Computed values

LDA run on cubic perovskite SrTaO3 in Pm-3m (remark: doubtful: it includes the strain energy of another functional's geometry) finished: formation energy = -3.3 eV/atom